When unstrained KNbO3 (Amm2) is measured, the electronic permittivity is 4.69.
Task: estimate the r²SCAN result for rhombohedral KNbO$_3$ (uniaxially strained by +0.75% along [1-100]) (remark: doubtful: the cells may differ in a second way, such as a distortion that only some of them made, so their differences needn't come from the stated change).
Answer: lowest q = 0 optical phonon frequency ν$_{opt}$ (minus sign if imaginary) 185.1 cm^-1 and one-third of the trace of the high-frequency dielectric tensor 4.863

Task: estimate the HSE result for tetragonal MgGa$_2$GeN$_4$ (I-42m).
Answer: lowest q = 0 optical phonon frequency ν$_{opt}$ (minus sign if imaginary) 211.3 cm^-1

Task: estimate the PET-OMat-S (machine-learned potential) result for VNi6In (P4/mmm).
Answer: lowest q = 0 optical phonon frequency ν$_{opt}$ (minus sign if imaginary) 112.7 cm^-1

Q: What does r²SCAN give for rhombohedral Ga$_6$Si$_5$ (R-3c)?
A: The lowest q = 0 optical phonon frequency ν$_{opt}$ (minus sign if imaginary) is 52.29 cm^-1.

Task: estimate the HSE result for FeCuN (P4/nmm) (at 12 GPa).
Answer: lowest q = 0 optical phonon frequency ν$_{opt}$ (minus sign if imaginary) 88.49 cm^-1

Q: What does HSE give for cubic CaZnGe (F-43m)?
A: The lowest q = 0 optical phonon frequency ν$_{opt}$ (minus sign if imaginary) is 166.8 cm^-1.

Task: estimate the rVV10 result for rhombohedral CoI$_3$ (R-3) (4.5 GPa).
Answer: lowest q = 0 optical phonon frequency ν$_{opt}$ (minus sign if imaginary) 69.16 cm^-1

Task: estimate the MACE-MPA-0 (machine-learned potential) result for orthorhombic ZrPd$_3$Au$_2$ (Cmmm) (+2% biaxial (001) strain at constant perpendicular cell length).
Answer: lowest q = 0 optical phonon frequency ν$_{opt}$ (minus sign if imaginary) 68.00 cm^-1

Task: estimate the HSE result for rhombohedral Sc$_2$OSeF$_2$ (R-3m).
Answer: lowest q = 0 optical phonon frequency ν$_{opt}$ (minus sign if imaginary) 83.14 cm^-1

Q: What does PET-MAD-S 1.6 (machine-learned potential) give for tetragonal RuPt$_2$AuAl$_2$ (P-4m2)?
A: The lowest q = 0 optical phonon frequency ν$_{opt}$ (minus sign if imaginary) is 77.53 cm^-1.

Task: estimate the PET-MAD-S 1.6 (machine-learned potential) result for tetragonal Li$_2$GaAlO$_4$ (I-4).
Answer: lowest q = 0 optical phonon frequency ν$_{opt}$ (minus sign if imaginary) 250.8 cm^-1, orientation-averaged phonon thermal conductivity at 300 K 22.07 W/m·K, κ$_{ph}$(300 K) perpendicular to the c axis 19.53 W/m·K, c-axis component of the lattice thermal conductivity tensor at 300 K 27.14 W/m·K and directionally averaged lattice thermal conductivity at 300 K without isotope scattering 22.58 W/m·K

Task: estimate the MACE-MPA-0 (machine-learned potential) result for Hf4ZnO2S (P-6m2).
Answer: lowest q = 0 optical phonon frequency ν$_{opt}$ (minus sign if imaginary) 41.96 cm^-1

Q: What does HSE give for Mg6In2O (P4/mmm)?
A: The lowest q = 0 optical phonon frequency ν$_{opt}$ (minus sign if imaginary) is 86.39 cm^-1.

Task: estimate the GGA-PBEsol result for tetragonal K$_5$NaO$_2$Po (P4/mmm).
Answer: lowest q = 0 optical phonon frequency ν$_{opt}$ (minus sign if imaginary) 67.57 cm^-1

Task: estimate the PBEsol+D3(BJ) result for monoclinic C$_3$IN (P2$_1$/m) (remark: doubtful: it relaxed to a cell whose proportions differ from the given one's by over 8%).
Answer: lowest q = 0 optical phonon frequency ν$_{opt}$ (minus sign if imaginary) 32.91 cm^-1

Task: estimate the PET-OMat-S (machine-learned potential) result for Au2TiAl (Fm-3m).
Answer: lowest q = 0 optical phonon frequency ν$_{opt}$ (minus sign if imaginary) 77.45 cm^-1

Task: estimate the r²SCAN result for rhombohedral Mg$_2$Cu$_3$S$_4$Te (R3m) (uniaxially strained by -1.5% along [0001]).
Answer: lowest q = 0 optical phonon frequency ν$_{opt}$ (minus sign if imaginary) 15.32 cm^-1

Task: estimate the r²SCAN result for monoclinic AlTaO$_4$ (C2/c) (remark: doubtful).
Answer: lowest q = 0 optical phonon frequency ν$_{opt}$ (minus sign if imaginary) 167.9 cm^-1, one-third of the trace of the high-frequency dielectric tensor 4.657 and polarization-averaged long-wavelength refractive index 2.158

Task: estimate the HSE result for monoclinic NiAl$_3$ (C2/m) (remark: doubtful: it relaxed to a cell whose proportions differ from the given one's by over 8%).
Answer: lowest q = 0 optical phonon frequency ν$_{opt}$ (minus sign if imaginary) 121.2 cm^-1

Task: estimate the GGA-PBEsol result for cubic VMo$_2$Mn (F-43m).
Answer: lowest q = 0 optical phonon frequency ν$_{opt}$ (minus sign if imaginary) 212.4 cm^-1

Q: What does LDA give for tetragonal Pb$_3$SnSeTe$_3$ (P4/mmm) (+3% biaxial (001) strain at constant perpendicular cell length)?
A: The lowest q = 0 optical phonon frequency ν$_{opt}$ (minus sign if imaginary) is -55.85 cm^-1.

Task: estimate the PET-OMAD-S (machine-learned potential) result for tetragonal Cu$_3$Sc$_3$SiSe$_8$ (P-4) (biaxially strained by -2.4% in the (001) plane).
Answer: lowest q = 0 optical phonon frequency ν$_{opt}$ (minus sign if imaginary) 11.67 cm^-1

Task: estimate the r2SCAN+D3(BJ) result for PCl3 (P63) (at 0.5 GPa).
Answer: lowest q = 0 optical phonon frequency ν$_{opt}$ (minus sign if imaginary) 53.76 cm^-1

Task: estimate the MACE-MPA-0+D3(BJ) (machine-learned potential) result for triclinic Ba$_2$Sr$_2$Ti$_2$Te$_7$Se (P1).
Answer: lowest q = 0 optical phonon frequency ν$_{opt}$ (minus sign if imaginary) 24.49 cm^-1